First-principles data

[r2SCAN] RbAcTiO4 (P21/m, monoclinic): me*[010] = 0.64 m₀, effective electron mass at 22° to the a* axis = 0.65 m₀, electron effective mass along a direction 15° from [10−1] = 0.93 m₀
[r2SCAN] SrSi7N10 (Pc, monoclinic): me*[010] = 0.45 m₀, electron effective mass along a direction 26° from [100] = 0.47 m₀, conduction-band effective mass at 26° from the normal to the (001) plane = 0.55 m₀
[r2SCAN+U] Mn2CrTi3(PO4)6 (R3): electron effective mass along the c axis = 16 m₀
[r2SCAN+rVV10] chloraluminite (AlCl3·6H2O): electron effective mass in the ab plane = 0.44 m₀, electron effective mass along the c axis = 0.48 m₀
[r2SCAN+U] Ag6NiF8 (R-3, rhombohedral): electron effective mass in the ab plane = 0.49 m₀, electron effective mass along the c axis = 0.55 m₀
[r2SCAN+U] CaGeVO5 (C2/c, monoclinic): electron effective mass me* at 3° from c = 0.75 m₀, effective electron mass at 3° to the a* axis = 3.6 m₀
[r2SCAN] Bi2BrF5 (Immm, orthorhombic): electron effective mass along the c axis = 0.21 m₀, effective mass of electrons along the crystallographic a axis = 1.3 m₀, me*[010] = 1.3 m₀
[r2SCAN+rVV10] C14H15Cl2NS (P-1, triclinic): effective electron mass at 17° to the a* axis = 3.9 m₀, electron effective mass along a direction 10° from [11−1] = 4.5 m₀, electron effective mass along a direction 7° from [011] = 10 m₀
[r2SCAN] MgInRhO4 (P4122): electron effective mass in the ab plane = 0.47 m₀, electron effective mass along the c axis = 0.45 m₀
[r2SCAN+rVV10] SnP2O6 (P21/c, monoclinic): me* along [101] = 1.3 m₀, me*[010] = 1.8 m₀, electron effective mass along a direction 16° from [10−1] = 2.6 m₀
[r2SCAN] Ba3Rh(CN)3 (P63/m, hexagonal): electron effective mass in the ab plane = 0.60 m₀, electron effective mass along the c axis = 1.4 m₀
[r2SCAN] Li2SrSiO4 (P3121): electron effective mass in the ab plane = 0.67 m₀, electron effective mass along the c axis = 0.68 m₀
[r2SCAN+rVV10] Cs2Au2P2S6 (C2/m, monoclinic): me*[010] = 0.23 m₀, electron effective mass me* at 4° from c = 0.34 m₀, effective electron mass at 4° to the a* axis = 3.2 m₀
[r2SCAN] ScPuS3 (Pnma): electron effective mass along the c axis = 6.7 m₀, effective mass of electrons along the crystallographic a axis = 12 m₀, me*[010] = 18 m₀
[r2SCAN+rVV10] Na4Ba2SrAs4 (Immm): me*[010] = 0.21 m₀, effective mass of electrons along the crystallographic a axis = 1.0 m₀, electron effective mass along the c axis = 10 m₀
[r2SCAN+rVV10] KPrSeS (R3m, rhombohedral): electron effective mass in the ab plane = 0.49 m₀, electron effective mass along the c axis = 0.72 m₀
[r2SCAN+rVV10] C11H10Br2N4 (C2/c): me*[010] = 3.9 m₀, electron effective mass along a direction 10° from [100] = 7.9 m₀, conduction-band effective mass at 10° from the normal to the (001) plane = 26 m₀
[r2SCAN] BaCaB2O5 (P21/c, monoclinic): electron effective mass along a direction 3° from [100] = 0.45 m₀, me*[010] = 0.53 m₀, conduction-band effective mass at 3° from the normal to the (001) plane = 0.59 m₀
[r2SCAN] Ta3Sb(PO4)6 (R3, rhombohedral): electron effective mass in the ab plane = 5.1 m₀, electron effective mass along the c axis = 9.4 m₀
[r2SCAN+rVV10] KZnAuSe2 (Cmme): me*[010] = 0.25 m₀, effective mass of electrons along the crystallographic a axis = 0.42 m₀, electron effective mass along the c axis = 0.69 m₀
[r2SCAN+rVV10] CsYZnTe2Se (Cmcm, orthorhombic): effective mass of electrons along the crystallographic a axis = 0.26 m₀, electron effective mass along the c axis = 0.73 m₀, me*[010] = 2.1 m₀
[r2SCAN] Pb2V2O5(SeO3)2 (P-1): electron effective mass along a direction 6° from [01−1] = 5.5 m₀, electron effective mass along a direction 22° from [011] = 9.4 m₀, electron effective mass along a direction 9° from [100] = 35 m₀
[r2SCAN+rVV10] CsIrTe2 (R3m, rhombohedral): electron effective mass in the ab plane = 0.30 m₀, electron effective mass along the c axis = 0.58 m₀
[r2SCAN+rVV10] C8H11ClN4S (P-1): electron effective mass along a direction 12° from [1−1−1] = 5.3 m₀, electron effective mass along a direction 11° from [101] = 9.7 m₀